- InAlAs2 in Pmn2_1, no. 31: revTPSS unit cell volume 204.3 Å³, number of atoms in the cell 8
- tungsten disulfide in P4_2/mnm, no. 136: PET-OMAD-S (machine-learned potential) unit cell volume 108.2 Å³, number of formula units Z 2
- TiSiC2 in R3m, no. 160: GGA-PBEsol unit cell volume (hexagonal axes, Z = 3) 139.6 Å³
- Sn4Si9C in Cm, no. 8: HSE06 hybrid DFT unit cell volume (28 atoms) 603.8 Å³
- LiFeSe2 in I-42d: r2SCAN+rVV10 unit cell volume 362.2 Å³, number of atoms in the cell 16
- Pb3CdSe4 in I4/mmm, no. 139: DFT-LDA unit cell volume 415.8 Å³, number of atoms in the cell 16
- YGaN2 in I-42d, no. 122: DFT-LDA unit cell volume 204.9 Å³, number of atoms in the cell 16, volume per atom 12.81 Å³
- Co2Sc2Se5 in R-3m: r2SCAN+rVV10 unit cell volume (hexagonal axes, 27 atoms) 597.2 Å³, volume per atom 22.12 Å³
- SrNbIr in P4/nmm, no. 129: r2SCAN meta-GGA unit cell volume 152.8 Å³, number of formula units Z 2
- beta-germanium nitride: rSCAN unit cell volume (Z = 2) 172.4 Å³
- Bi2ZnPdO6 in P21/c: r2SCAN meta-GGA unit cell volume (Z = 2) 249.6 Å³, volume per atom 12.48 Å³
- MoGeSi in Fdd2, no. 43: MACE-MPA-0 (machine-learned potential) unit cell volume 344.9 Å³, number of atoms in the cell 24
- B1 zirconium nitride: rev-vdW-DF2 unit cell volume (8 atoms) 96.01 Å³
- Ni20Al3B6 in Fm-3m: r2SCAN meta-GGA unit cell volume 1118 Å³, number of atoms in the cell 116, volume per atom 9.640 Å³
- PdIBr in P2_1/c, no. 14: HSE06+D3 unit cell volume 339.0 Å³, number of formula units Z 4
- Y2Au in Pnma, no. 62: GGA-PBEsol unit cell volume 305.2 Å³, number of atoms in the cell 12
- Sc2Mg5Zn in Amm2: r2SCAN meta-GGA unit cell volume 342.4 Å³, number of atoms in the cell 16
- Ga3Al2N5 in R3m, no. 160: GGA-PBEsol unit cell volume (hexagonal axes) 330.5 Å³, number of atoms in the cell 30, volume per atom 11.02 Å³
- NaHo9Si6O26 in P3, no. 143: r2SCAN meta-GGA unit cell volume (42 atoms) 502.3 Å³
- YCu2Sb in P6_3/mmc, no. 194: MS0 unit cell volume 146.7 Å³, number of formula units Z 2
- Ti8In2C3N3 in P-3m1, no. 164: r2SCAN meta-GGA unit cell volume (16 atoms) 195.2 Å³
- CaTiCo10 in P6/mmm, no. 191: rev-vdW-DF2 (remark: doubtful) unit cell volume 152.7 Å³, number of atoms in the cell 12
- lanthanum indate in P6_3/mmc, no. 194: MACE-MPA-0+D3(BJ) (machine-learned potential) unit cell volume 158.3 Å³, number of formula units Z 2
- MgPb2S2Se in Imm2, no. 44: GGA-PBEsol unit cell volume (Z = 2) 289.0 Å³
- Li2CoO2 in Immm, no. 71: r2SCAN meta-GGA unit cell volume (Z = 2) 99.30 Å³
- copper(I) bromide in I4/m, no. 87: rev-vdW-DF2 unit cell volume 442.1 Å³, number of formula units Z 8
- ZrVN2 in P4/mmm: GGA-PBEsol unit cell volume 41.49 Å³, number of formula units Z 1
- NbCu2Ag in P4/mmm, no. 123: DFT-LDA unit cell volume 55.58 Å³, number of atoms in the cell 4
- Li5CuO4 in C2/m, no. 12: r2SCAN meta-GGA unit cell volume (Z = 2) 187.0 Å³, volume per atom 9.350 Å³
- La2Pt9Al in Cmmm, no. 65: r2SCAN meta-GGA unit cell volume 444.7 Å³, number of atoms in the cell 24
- BaSrIn2P2 in P-3m1, no. 164: MS-PBEl unit cell volume 179.9 Å³, number of formula units Z 1
- titanium orthosilicate in Cmmm, no. 65: GGA-PBE unit cell volume (12 atoms) 112.3 Å³